Calculated properties

trigonal strontium magnesium arsenide SrMg2As2 (P-3m1, trigonal)
functional: PBEsol
lowest optical phonon at the zone centre (negative if imaginary): 106.3 cm⁻¹
mean lattice thermal conductivity at 300 K: 7.210 W/(m K)
lattice thermal conductivity across the c axis at 300 K: 7.345 W/(m K)
lattice thermal conductivity along the c axis at 300 K: 6.940 W/(m K)
mean lattice thermal conductivity at 300 K with a single isotope of each element: 7.292 W/(m K)

2H-SiC (P63mc)
functional: GFN1-xTB (tight binding)
lowest optical phonon at the zone centre (negative if imaginary): 232.7 cm⁻¹

beta-silver iodide, at 4 GPa
functional: GFN1-xTB (tight binding)
lowest optical phonon at the zone centre (negative if imaginary): 20.30 cm⁻¹

tetragonal gallium aluminum nitride GaAl2N3 (I-4m2, tetragonal)
functional: PBEsol
lowest optical phonon at the zone centre (negative if imaginary): 210.6 cm⁻¹
mean lattice thermal conductivity at 300 K: 117.0 W/(m K)
lattice thermal conductivity across the c axis at 300 K: 138.3 W/(m K)
mean lattice thermal conductivity at 300 K with a single isotope of each element: 122.4 W/(m K)

tetragonal rhodium dioxide (P42/mnm, tetragonal)
functional: PET-OMAD-S (machine-learned potential)
lowest optical phonon at the zone centre (negative if imaginary): 102.4 cm⁻¹

tetragonal calcium nickel germanide CaNi2Ge2 (I4/mmm, tetragonal)
functional: PBEsol
lowest optical phonon at the zone centre (negative if imaginary): 84.83 cm⁻¹

NaCl-type scandium monosulfide, biaxial ε∥ = +2%, (111) plane
functional: r2SCAN
lowest optical phonon at the zone centre (negative if imaginary): 301.4 cm⁻¹

hexagonal Pd-Cu-Sn compound Pd3Cu3Sn2 (P-6m2, hexagonal)
functional: PBEsol
lowest optical phonon at the zone centre (negative if imaginary): 61.23 cm⁻¹
resistivity from phonons at 300 K (in the basal plane): 18.76 μΩ cm
resistivity from phonons at 300 K (along c): 9.841 μΩ cm
electron-phonon coupling constant λ: 0.344
electrons' mean free path at 300 K: 8.412 nm